DFT results

Q: What does DFT-PBEsol give for Y2InAlN4 (P2/m)?
A: The unit cell volume (8 atoms) is 99.09 Å³.

Task: estimate the rVV10 result for NbWSe4 (P-6m2).
Answer: unit cell volume 132.8 Å³ and number of formula units Z 1

Task: estimate the DFT-r2SCAN result for Pd2ZnBi (P4/mmm).
Answer: unit cell volume (4 atoms) 70.48 Å³ and volume per atom 17.62 Å³

Q: What does PET-OMat-S (machine-learned potential) give for MgMnCu4Al2 (P4/mmm) (remark: not the ground state)?
A: The unit cell volume is 108.3 Å³ and the number of atoms in the cell is 8.

Task: estimate the MACE-MPA-0 (machine-learned potential) result for Sn3Ge4Si3 (Cm).
Answer: unit cell volume 512.5 Å³ and number of formula units Z 2

Q: What does rev-vdW-DF2 give for NbWSiC3 (P3m1)?
A: The unit cell volume (6 atoms) is 74.48 Å³ and the volume per atom is 12.41 Å³.

Task: estimate the r²SCAN+rVV10 result for YScRh2Te2 (I-42d).
Answer: unit cell volume 517.0 Å³, number of formula units Z 4 and volume per atom 21.54 Å³

Q: What does DFT-r2SCAN give for TiRuIr6 (P4/mmm)?
A: The unit cell volume (8 atoms) is 113.4 Å³ and the volume per atom is 14.18 Å³.

Task: estimate the r²SCAN+rVV10 result for Mg4Se3Br2 (Fdd2).
Answer: unit cell volume 1622 Å³ and number of formula units Z 8

Q: What does DFT-r2SCAN give for NbMoN (P4/nmm)?
A: The unit cell volume (6 atoms) is 74.52 Å³ and the volume per atom is 12.42 Å³.

Q: What does BEEF-vdW give for CrAlH6 (R-3)?
A: The unit cell volume (hexagonal axes, 24 atoms) is 219.5 Å³ and the volume per atom is 9.144 Å³.

Q: What does PBE+D3 give for B2 LaMg (Pm-3m)?
A: The unit cell volume (Z = 1) is 59.43 Å³ and the volume per atom is 29.71 Å³.